Calculated properties

CaLaMgAl2Si3O12(OH) in P21/m, at 600 K by r2SCAN → cubic-to-harmonic force ratio in percent at classical thermal displacements 19, 4ph percentage of the scattering rate of heat-carrying modes 15, percent of lattice heat conduction due to interband phonon tunneling 46